DFT results

## Fd-3m LaMg2(110) on F-43m AlSb(110)
r2SCAN+rVV10 with HSE06 band edges results
remark: this method failed a lab check: a barrier's change between two metals on one substrate
Schottky barrier to the conduction band: 0.88 eV
Schottky barrier to the valence band: 0.67 eV

## Cr(110) on MgO(001) (rock salt structure)
r2SCAN+rVV10 with HSE06 band edges results
Schottky barrier to the conduction band: 2.76 eV